Calculated properties

- BiCoSnO5 (space group C2/c): r2SCAN+U Weiss temperature θ_W -48 K
- In3MnNa3Br8 (space group R-3m): r2SCAN+U+rVV10 Weiss temperature θ_W -2.8 K
- TcLiNaF6 (space group P-31c): r2SCAN Weiss temperature θ_W 0.074 K
- VSnF4 (space group C2/c): r2SCAN+U Weiss temperature θ_W -45 K
- Sn6V6Zr (space group P6/mmm): r2SCAN Weiss temperature θ_W -849 K
- RhMnSrP2 (space group I-4m2): r2SCAN Weiss temperature θ_W -913 K
- beta′-lithium nickel phosphate: r2SCAN+U Weiss temperature θ_W -25 K; vs experimental value: LiNiPO4 (orthorhombic, Pnma): Curie-Weiss temperature -79 K
- ZrMn2Sr3O9 (space group P-3m1): r2SCAN Weiss temperature θ_W -299 K, spin-wave velocity v_sw (maximum) 15 km s⁻¹